Q: What does r2SCAN shifted to the HSE06 gap give for Rb2BiMoO4(PO4) (Ibca, no. 73)?
A: The onset of direct absorption at 1 per μm is 4.91 eV, the theoretical onset above band gap is 0.17 eV, the onset of direct absorption at 10 per μm is 4.94 eV, the direct absorption at 589 nm is 0.00 per μm and the efficiency of an ideal solar cell 0.5 μm thick by direct absorption is 0.0 %.

Q: What does r2SCAN+U give for cesium iron iridium oxide (CsFeIrO6) (P312, no. 149)?
A: The resistivity times mean free path along worst axis is 460 ×10⁻¹⁶ Ω m².

Q: What does DFT (r2SCAN) give for the La-Ni-Cu-Ga compound LaNiCu2Ga (Imm2, no. 44)?
A: The energy of formation is -0.30 eV/atom.

Task: estimate the r2SCAN+rVV10 result for 2H-MoSeS (P63mc).
Answer: mean phonon frequency (Mo) 239 cm-1, mean phonon frequency (Se) 193 cm-1 and mean phonon frequency (S) 314 cm-1

Task: estimate the hybrid DFT (HSE06) result for Mn3O4F2 (P-1).
Answer: theoretical least direct gap 2.31 eV

Q: What does DFT (r2SCAN) give for Sr5In3 (I4/mcm)?
A: The nearest neighbours (In–In) is 2.82 Å and the nearest neighbours (Sr–In) is 3.53 Å.

Q: What does DFT (r2SCAN) give for palladium platinum boride (Pd2Pt3B2) (C2/m, no. 12)?
A: The field gradient Vzz (Pd) is -2.77 ×10²¹ V/m², the field gradient's asymmetry (Pd) is 0.44, the quadrupole coupling size (Pd) is 44.2 MHz, the highest NQR line (Pd) is 12.8 MHz and the field gradient Vzz (B) is 0.56 ×10²¹ V/m².

Q: What does DFT (r2SCAN) give for lanthanum copper silicide (LaCuSi2) (Cmcm, no. 63)?
A: The states at the Fermi level is 0.26 per eV per atom.